First-principles data

Li<sub>3</sub>NbO<sub>4</sub> (#31) was studied in r2SCAN, where its root-mean-square displacement of Li along one axis at 298 K equals 0.111 angstrom, its root-mean-square displacement of Nb along one axis at 298 K equals 0.081 angstrom and its root-mean-square displacement of O along one axis at 298 K equals 0.095 angstrom. Within r²SCAN+U, MnGeTeO<sub>6</sub> (#149) is found to have a root-mean-square displacement of Mn along one axis at 298 K of 0.082 angstrom, a root-mean-square displacement of Ge along one axis at 298 K of 0.063 angstrom, a root-mean-square displacement of Te along one axis at 298 K of 0.058 angstrom and a root-mean-square displacement of O along one axis at 298 K of 0.075 angstrom.